DFT results

rhombohedral Ca3GeN3 (R-3, no. 148) | HSE | total magnetic moment: 0.00 μB/formula unit
orthorhombic KZnH3 (P212121, no. 19) | r²SCAN | total magnetic moment per formula unit: 0.00 μB
tetragonal BaTi2As2O (P4/mmm, no. 123) | r²SCAN | net moment per formula unit: 0.00 μB
tetragonal Rb2CaCl4 (I4/mmm, no. 139) | r2SCAN+rVV10 | magnetic moment per formula unit: 0.00 μB
rhombohedral K4LaNp3Te8 (R-3m, no. 166) | r2SCAN+rVV10 | magnetic moment: 12.0 μB/formula unit
hexagonal BaNi2Al (P6/mmm, no. 191) | r²SCAN | magnetic moment: 0.00 μB/formula unit
cubic PuIn2 (Fd-3m, no. 227) | DFT-LDA (remark: another spin order may be lower) | total magnetic moment per formula unit: 5.81 μB
brownmillerite-type Sr2Co2O5 (Ima2, no. 46) | r2SCAN+rVV10 (remark: in its own antiferromagnetic order) | total magnetic moment per formula unit: 0.00 μB
CoAgAl2 (P4/mmm) | GGA-PBEsol | magnetic moment: 0.49 μB/formula unit
rhombohedral Y2VAu3 (R-3m, no. 166) | r²SCAN (remark: another spin order may be lower) | magnetic moment: 4.0 μB per formula unit
tetragonal AgF2 (I4/mcm, no. 140) | HSE | total spin moment per formula unit: 0.00 μB
Hf2V3Co (P63/mmc) | r²SCAN | total magnetic moment: 0.2 μB/formula unit
orthorhombic HfNi4Si (Cmmm, no. 65) | r²SCAN | total spin moment: 0.00 μB per formula unit
cubic Sr3Al2Si3O12 (Ia-3d, no. 230) | r2SCAN0 | net moment m per formula unit: 0.00 μ_B
hexagonal SmPdZn (P-62m, no. 189) | HSE (remark: other calculations of this phase find no net moment) | magnetic moment per formula unit: 5.87 μB
CaAl2Si2-type BaMg2As2 | r2SCAN+rVV10 | net magnetic moment: 0.00 μB per formula unit
triclinic Mn3Cr3W2O16 (P1, no. 1) | r2SCAN+U | total spin moment: 19.00 μB/formula unit
orthorhombic La2CoCu2 (Cmcm, no. 63) | GGA-PBEsol | magnetic moment: 0.00 μB per formula unit
TlCuOsO5 (C2/c) | r2SCAN+U | magnetic moment: 0.00 μB per formula unit
orthorhombic Y6Co2Sn (Immm, no. 71) | GGA-PBE | total spin moment: 0.00 μB per formula unit
cubic Cs2CoTlH6 (Fm-3m, no. 225) | r²SCAN | total magnetic moment per formula unit: 0.00 μB
cubic Sc2Mn21C6 (Fm-3m, no. 225) | GGA-PBE (remark: another spin order may be lower) | total magnetic moment per formula unit: 18.59 μB
Rh7Bi4S4 (C2/m) | r²SCAN | net moment: 0.00 μB/formula unit
Li4HgP2 (R-3m) | r2SCAN+rVV10 | magnetic moment per formula unit: 0.00 μB
hexagonal Th2TcAl3 (P63/mmc, no. 194) | r²SCAN | total spin moment: 0.00 μB per formula unit
cubic TiVC2 (Fd-3m, no. 227) | r²SCAN | net moment per formula unit: 0.00 μB
monoclinic NiFeP2S6 (C2, no. 5) | r2SCAN+rVV10 | magnetic moment: 0.00 μB/formula unit
rhombohedral YInN2 (R-3m, no. 166) | r2SCAN+rVV10 | total magnetic moment: 0.00 μB/formula unit
tetragonal CuAlSi2As4 (I-4, no. 82) | HSE | magnetic moment: 0.00 μB per formula unit
cubic Sr7CdSn8F48 (Fm-3m, no. 225) | r2SCAN0 | total spin moment per formula unit: 0.00 μB
hexagonal Hf2N2S (P63/mmc, no. 194) | r²SCAN | magnetic moment per formula unit: 0.00 μB
trigonal Ti4MoCo (P-3m1, no. 164) | r²SCAN | total magnetic moment per formula unit: 0.00 μB